First-principles data

orthorhombic BiGaSe3 (space group Ama2, #40) was studied in rev-vdW-DF2, where its total magnetic moment equals 0.00 μB per formula unit.
trigonal Co2Ni6Cu2H5 (space group P-3m1, #164) was studied in DFT-r2SCAN (remark: the magnetic order is undecided), where its total magnetic moment equals 0.00 μB per formula unit.
monoclinic InTiIrO5 (space group Cc, #9) was studied in r²SCAN+U, where its total magnetic moment equals 0.00 μB per formula unit.
triclinic Ca3V10O25 (space group P1, #1) was studied in r²SCAN+U (remark: the magnetic order is undecided), where its total magnetic moment equals 6.00 μB per formula unit.